formula; space group; system; theory; remark; result
F-43m ZnTe(110) on Ia-3 Dy2O3(110); -; -; r2SCAN+rVV10 with HSE06 band edges; 4f levels left out; "valence offset (film less substrate) 2.29 eV; conduction offset (film less substrate) -1.17 eV"
tetragonal Ti4FeCo5; P4/mmm, tetragonal; -; r2SCAN meta-GGA; -; site moments (Fe) 3.16 μB
tetragonal IrAl4Ge; I41/amd, tetragonal; (101) facet, outermost layer a half layer of Al, subsurface Ge; r2SCAN meta-GGA; -; surface energy 1.3 J/m²
C15H14N2O3; C2/c; -; r2SCAN+rVV10; -; "energy above hull 224 meV/atom; cohesive energy 5.06 eV/atom; density 1.41 g/cm³"